Calculated properties

compound	symmetry	system	functional	result
Cs2SiTe4	C2/m	-	r²SCAN+rVV10	C11 27.5 GPa; C12 6.0 GPa; C13 10.6 GPa; C22 29.1 GPa; C23 4.4 GPa; C33 22.9 GPa
L12 GeNi3	Pm-3m, no. 221	(110) surface, terminated by half a layer of NiGe, with 2 Ni beneath	r²SCAN	displacement of surface nickel atoms away from the middle of the slab -0.10 angstrom; displacement of surface germanium atoms away from the middle of the slab -0.12 angstrom